Calculated properties

| Crystal | Space group | System | Functional | Remark | Result |
|---|---|---|---|---|---|
| Ca1 Co1 H6 Rb1 | F$\bar{4}$3m, #216 | - | r²SCAN shifted to the HSE06 gap | - | direct-transition absorption onset at α = 10 × 10⁴ cm⁻¹ 5.80 eV; absorption coefficient at 589 nm from direct transitions 0.00 per μm; limiting efficiency of a 0.5-micrometre-thick solar cell based on the direct absorption spectrum 0.0 % |
| Ag1 Mg1 Se4 Sn1 | Imma, #74 | - | r²SCAN+rVV10 | metallic, and in good metals electrons carry most of the heat | bulk/shear modulus ratio 2.94; v$_l$ 3.45 km s⁻¹; shear wave velocity 1.67 km s⁻¹; mean sound velocity v$_m$ 1.87 km s⁻¹; Θ$_D$ 194 K; minimum lattice thermal conductivity κ$_{min}$ 0.46 W/m·K |
| ErZnAsO | P4/nmm | - | r2SCAN | - | EFG V$_{zz}$ (Zn) -0.84 ×10²¹ V/m²; η$_Q$(Zn) 0.00; absolute value of the nuclear quadrupole coupling constant of zinc 2.48 MHz; highest Zn NQR frequency 0.743 MHz |
| Au2 K2 S4 Sn1 | P$\bar{1}$, #2 | K monovacancy ($\mathrm{V_{K}}$), lattice site 2i, frac. coords [0.03, 0.26, 0.08] | r²SCAN+rVV10 with HSE06 band edges | further charges may be stable | emission bandwidth at 300 K for electron capture by a center of charge 0 0.52 eV |